{"formula": "Ag1 Au4 Ga1", "sg": "Cmmm", "xc": "MACE-MPA-0 (machine-learned potential)", "unit cell volume [Å³]": 213.1, "number of formula units Z": 2}
{"formula": "Mo1 Nb5 Sn2", "sg": "P-4m2", "xc": "GGA-PBEsol", "unit-cell volume [Å³]": 142.2, "number of formula units Z": 1}